First-principles data

We ran r2SCAN meta-GGA on CaHgO₂ in R-3m, No. 166 (T = 600 K) and found that its median free path (heat carriers) is 21 nm, its median speed (heat carriers) is 2.9 km/s and its median lifetime (heat carriers) is 8.2 ps.

We ran r2SCAN meta-GGA on beta-Bi₂O₃ (T = 300 K) and found that its median free path (heat carriers) is 9.1 nm, its median speed (heat carriers) is 1.6 km/s and its median lifetime (heat carriers) is 7.1 ps.

When Eu₂H₃Cl in P-3m1, No. 164 (T = 300 K) is calculated with r2SCAN meta-GGA, the median free path (heat carriers) is 12 nm, the median speed (heat carriers) is 1.7 km/s and the median lifetime (heat carriers) is 7.4 ps.

We ran r2SCAN meta-GGA on Cu₆GeMoS₈ in P6₃mc, No. 186 (T = 300 K) and found that its median free path (heat carriers) is 130 nm, its median speed (heat carriers) is 2.2 km/s and its median lifetime (heat carriers) is 56 ps.